When LaZr (space group Pm$\bar{3}$m) is calculated with HSEsol, the theoretical band gap is 0.00 eV.
We ran HSE06 on KCdAs (space group P4/nmm) and found that its theoretical band gap is 0.83 eV.